{"formula": "BaSb", "sg": "P-62m", "xc": "r2SCAN + spin-orbit coupling", "valence-band spin-splitting energy [meV]": 0.00, "conduction-band spin splitting [meV]": 0.00}
{"formula": "K2Sc2P2O", "sg": "I4/mmm", "xc": "r2SCAN + spin-orbit coupling", "valence-band spin-splitting energy [meV]": 0.00, "spin-splitting coefficient αVB [eV Å]": 0.00, "conduction-band spin splitting [meV]": 0.00, "coefficient α of the linear-in-k spin splitting in the conduction band [eV Å]": 0.00}
{"formula": "Li5BiS4", "sg": "Immm", "xc": "r2SCAN + spin-orbit coupling", "valence-band spin-splitting energy [meV]": 0.00, "spin-splitting coefficient αVB [eV Å]": 0.00, "conduction-band spin splitting [meV]": 0.00, "coefficient α of the linear-in-k spin splitting in the conduction band [eV Å]": 0.00}
{"formula": "LaAuS₂", "sg": "Pc", "xc": "r2SCAN + spin-orbit coupling", "valence-band spin-splitting energy [meV]": 0.00, "spin-splitting coefficient αVB [eV Å]": 0.06, "conduction-band spin splitting [meV]": 0.00, "coefficient α of the linear-in-k spin splitting in the conduction band [eV Å]": 0.08}